Calculated properties

compound  theory  result
P6/mmm TiB2(0001) on P63mc CdS(0001)B, fit 4  r2SCAN+rVV10  shortest interfacial contact distance 2.39 Å; interface dipole (ID) -0.434 eV
cubic Ni3Ge (110) grown on matlockite-type PbBrF (001)  r2SCAN+rVV10  shortest interfacial contact distance 2.33 Å; interface dipole (ID) -0.41 eV
tetragonal Ni3P (110) grown on cubic FeSi (110)  r2SCAN+rVV10  shortest interfacial contact distance 2.20 Å; interface dipole (ID) -0.405 eV
P41212 SiO2(101) on C2/c BiO2(100)  r2SCAN+rVV10  shortest interfacial contact distance 1.60 Å
tetragonal TiSb2 (110) grown on tetragonal SrCu2O2 (100)  r2SCAN+rVV10  shortest interfacial contact distance 1.85 Å; interface dipole (ID) 1.52 eV
orthorhombic W2C (101) grown on zinc-blende AlSb (110)  r2SCAN+rVV10  shortest interfacial contact distance 2.03 Å; interface dipole (ID) 0.0347 eV
orthorhombic ScGe2 (010) grown on triclinic CaGe2O5 (010)  r2SCAN+rVV10  shortest interfacial contact distance 1.95 Å; interface dipole (ID) -1.62 eV
P41212 Ti5Si4(101) on R-3c AlF3(01-12)  r2SCAN+rVV10  shortest interfacial contact distance 2.01 Å; interface dipole (ID) -1.28 eV
TaN (10-10) (P-62m) grown on trigonal BaZnO2 (0001)  r2SCAN+rVV10  shortest interfacial contact distance 2.04 Å; interface dipole (ID) 1.43 eV
rhombohedral CuGaO2 (01-12) grown on tetragonal AgLaOS (001)  r2SCAN+rVV10  shortest interfacial contact distance 2.36 Å; interface dipole (ID) 0.255 eV
fcc Pt (100) grown on orthorhombic PdSe2 (001)  r2SCAN+rVV10  shortest interfacial contact distance 2.36 Å; interface dipole (ID) 1.09 eV
fcc Al (100) grown on tetragonal InGaSb2 (001) [zincblende (100)]  r2SCAN+rVV10  shortest interfacial contact distance 2.67 Å; interface dipole (ID) 0.0689 eV
TaN (10-10) (P-62m) grown on orthorhombic BaB2Se6 (001)  r2SCAN+rVV10  shortest interfacial contact distance 2.33 Å; interface dipole (ID) 0.13 eV
rutile IrO2 (101) grown on tetragonal AlInAs2 (100) [zincblende (110)]  r2SCAN+rVV10  shortest interfacial contact distance 1.77 Å; interface dipole (ID) 0.43 eV
tetragonal FePt (100) grown on orthorhombic GaO2H (100)  r2SCAN+rVV10  shortest interfacial contact distance 2.02 Å; interface dipole (ID) -0.29 eV
tetragonal Sr2Nb5O9 (001) grown on rhombohedral LiCoO2 (10-14)  r2SCAN+rVV10  shortest interfacial contact distance 2.04 Å; interface dipole (ID) -0.72 eV
monoclinic NbSe3 (10-1) grown on orthorhombic Ba2ZnBi2 (110)  r2SCAN+rVV10  shortest interfacial contact distance 3.25 Å; interface dipole (ID) 2.09 eV
P-43m Cu3VS4(100) on Cmc21 SrBi2Ta2O9(100)  r2SCAN+rVV10  shortest interfacial contact distance 2.02 Å
fcc Cu (111) grown on tetragonal AgGaS2 (101)  r2SCAN+rVV10  shortest interfacial contact distance 2.29 Å; interface dipole (ID) 0.211 eV
fcc Al (100) grown on cubic FeSi (100)  r2SCAN+rVV10  shortest interfacial contact distance 2.29 Å; interface dipole (ID) -0.357 eV
cubic V3Ge (100) grown on trigonal GeO2 (10-11)  r2SCAN+rVV10  shortest interfacial contact distance 1.93 Å
SiO2 (001) (P4_12_12) grown on cubic ZnS (100)  r2SCAN+rVV10  shortest interfacial contact distance 1.85 Å
cubic FeCo (110) grown on rock-salt LiF (100)  r2SCAN+rVV10  shortest interfacial contact distance 2.43 Å; interface dipole (ID) 1.51 eV
tetragonal VNi3 (001) grown on cubic SiC2N4 (100)  r2SCAN+rVV10  shortest interfacial contact distance 1.97 Å; interface dipole (ID) -1.08 eV